DFT results

* bcc W(100) on a β-Mo₂N(001) substrate, fit 4: r²SCAN+rVV10 work of separation 6.74 J/m^2, shortest film–substrate distance 2.06 Å, work function difference (W minus Mo₂N) 0.893 eV
* cubic Al₃Ti, +0.5% axial strain in the [110] direction: MEAM (force field) (remark: without LO-TO splitting) highest Γ-point phonon frequency 374 cm-1